* magnesite (MgCO3) (R-3c): r2SCAN+U share of the heat-carrying phonons' scattering that is by four-phonon collisions at 300 K by the Boltzmann equation in r2SCAN+U 12.2 %